First-principles data

Compound; Space group; System; Functional; Result
AlGaN₂ (010) [wurtzite (10-10)] on AlF₃ (01-12); -; -; r²SCAN+rVV10 with HSE06 band edges; "VBO (AlGaN₂ − AlF₃) 4.39 eV; CBO (AlGaN₂ − AlF₃) -1.97 eV"
Ag₂RhSr₂; C2/m; -; r²SCAN; "strontium 4d density of states at the Fermi energy per eV per strontium atom 0.37; rhodium 4d density of states at the Fermi energy per eV per rhodium atom 0.50; silver 4d density of states at the Fermi energy per eV per silver atom 0.044"
Cu2ZrSe3; P21/m; -; r²SCAN+rVV10; "electron m* (∥ b) 0.31 m₀; effective electron mass at 11° to the c direction 0.92 m₀; effective mass of electrons at an angle of 11° to the normal of the (100) plane 7.2 m₀"
Ca₃P₄Si; Pnma; -; r²SCAN; formation energy per atom -1.00 eV per atom
F₃HgK; Pm-3m; -; r²SCAN; calculated minimum direct band gap with spin-orbit coupling 3.84 eV
La₂S₄Zn; Pnma; -; HSE06; "calculated min. direct gap 3.58 eV; calculated band gap in the presence of spin-orbit coupling 3.56 eV"
Hf₂MgN₆Nb₃; C2/m; -; r²SCAN; density of states at the Fermi level 0.33 per eV per atom
CuPd₃; Imm2; -; r²SCAN; "principal component of the electric field gradient at the copper site 0.87 ×10²¹ V/m²; asymmetry parameter of the electric field gradient at Cu 0.23; size of the Cu NMR quadrupolar coupling C_Q 4.61 MHz; frequency of the uppermost Cu NQR line 2.33 MHz"
O₆PuTa; C2/m; -; r²SCAN; "hull distance 190 meV atom⁻¹; crystal binding energy relative to isolated atoms 6.06 eV per atom; mass density 7.38 g cm⁻³; ΔH_f (incl. SOC) -2.612 eV per atom"
ordered Ga₀.₅Al₀.₅N; P4/nmm; at 2.5 gigapascals; HSE06; calculated energy gap 3.47 eV
GeRuYb; P4/nmm; -; HSE06; calculated energy gap 0.00 eV
beta-mercuric chromate; -; electrons; r²SCAN + spin-orbit coupling; "peak relaxation-time-normalized power factor at 300 K 8.2 ×10¹⁰ W/(m K² s); peak relaxation-time-normalized power factor at 600 K 20 ×10¹⁰ W/(m K² s); peak relaxation-time-normalized power factor at 900 K 32 ×10¹⁰ W/(m K² s)"
TlSO2Br; Pmmn; -; r²SCAN+rVV10; "electron effective mass along the a axis 0.35 m₀; electron m* (∥ b) 3.7 m₀; m_e*[001] 4.5 m₀"
Al₂Pt₅Sc; I4/mmm; in the YPt₅Al₂ lattice; LDA+U+SOC; density of electronic states g(E) within roughly 0.2 eV on either side of the Fermi level 0.225 states/eV per atom
ScAl₃N₄ (010) [wurtzite (11-20)]/CuInSe₂ (103); -; -; r²SCAN+rVV10; "work per unit area to separate the interface into two free surfaces 1.01 J/m2; closest atomic contact across the interface 1.88 Å; interface dipole potential step ΔV -0.986 eV"
BaGe₂PdSi; I4mm; -; HSE06; softest optical mode frequency at q = 0 (negative if unstable) 109.7 1/cm